- strained hBN:C [C_B at (-1,-2), (-3,-3) + C_N at (-1,-2), (-1,-3), ε = (−1%, −1%)]: r²SCAN Berry phase and orbital centroids difference dipole moment 23.6 D